First-principles data

Formula & Symmetry & Functional & Result \\
\hline
Hg(NH2)Cl & #51 & vdW-DF3-opt2 & unit cell volume (10 atoms) 150.9 Å³ \\
MgTaRh2 & #139 & r2SCAN & unit cell volume (Z = 2) 121.6 Å³ \\